Mg6SSe5 in C2/m | MACE-MPA-0 (machine-learned potential) | volume of the conventional unit cell 487.1 Å³ | number of formula units Z 2
Heusler TiCo2Al in Fm-3m | hybrid DFT (HSE06) (remark: doubtful) | volume of the conventional unit cell (Z = 4) 198.3 Å³
Rb3Ga5Al4 in I-4m2 | DFT (r2SCAN) | volume of the conventional unit cell 610.1 Å³ | number of atoms in the cell 24
Pb2FeTaO6 (lead ferrotantalate) in Amm2 | r2SCAN+U | volume of the conventional unit cell 260.8 Å³ | number of formula units Z 2 | volume per atom 13.04 Å³
BaBiSe2F in P4/nmm | SevenNet-0 (machine-learned potential) | volume of the conventional unit cell (Z = 2) 278.6 Å³ | volume per atom 27.86 Å³
Nb5W in P4/mmm | MACE-MPA-0 (machine-learned potential) | volume of the conventional unit cell (Z = 1) 107.2 Å³
TaW5Mo6 in Immm | DFT (PBEsol) | volume of the conventional unit cell (24 atoms) 375.2 Å³
Bi6FeNb3O18 in P1 | DFT (r2SCAN) | volume of the conventional unit cell 383.3 Å³ | number of atoms in the cell 28
Sc3Pd3In2Sn in Amm2 | DFT (r2SCAN) | volume of the conventional unit cell 347.4 Å³ | number of atoms in the cell 18
MgHfN2 in R-3m | OFR2 | volume of the conventional unit cell (hexagonal axes, 12 atoms) 132.5 Å³
NbO2 in Cmmm | r2SCAN+rVV10 | volume of the conventional unit cell (Z = 8) 281.8 Å³
Fe5O8 in F-43m | r2SCAN+U | volume of the conventional unit cell (Z = 4) 587.1 Å³
EuCu2Al in R-3m | optB88-vdW+U | volume of the conventional unit cell (hexagonal axes, Z = 3) 247.5 Å³
Mg2CdZnS4 in R3m | DFT (PBEsol) | volume of the conventional unit cell (hexagonal axes, 24 atoms) 533.1 Å³ | volume per atom 22.21 Å³
BaAg2AlSe4 in I-42m | DFT (PBEsol) | volume of the conventional unit cell 399.9 Å³ | number of atoms in the cell 16 | volume per atom 24.99 Å³
RaSc2(SeO3)4 in P-1 | DFT (r2SCAN) | volume of the conventional unit cell 308.9 Å³ | number of formula units Z 1
Ga2AlP3 in C2 | DFT (PBEsol) | volume of the conventional unit cell (24 atoms) 485.2 Å³
Cd2Mg3O5 in I-4m2 | PET-OMat-S (machine-learned potential) | volume of the conventional unit cell 280.6 Å³ | number of formula units Z 2
CdZnTe2 in P-4m2 | PET-MAD-S 1.6 (machine-learned potential) | volume of the conventional unit cell 126.8 Å³ | number of formula units Z 1
CdHgS2 in R3m | DFT (r2SCAN) | volume of the conventional unit cell (hexagonal axes, 24 atoms) 617.1 Å³ | volume per atom 25.71 Å³
NbVB in P3m1 | DFT (r2SCAN) | volume of the conventional unit cell (3 atoms) 39.22 Å³
CsDyCdSe3 in Cmcm | vdW-DF3-opt2 | volume of the conventional unit cell 735.8 Å³ | number of atoms in the cell 24
Zr2RuHg in P4/mmm | PET-OMat-S (machine-learned potential) | volume of the conventional unit cell 78.76 Å³ | number of formula units Z 1
Sm3Ni6Ga2 in Im-3m | DFT (r2SCAN) | volume of the conventional unit cell (44 atoms) 711.0 Å³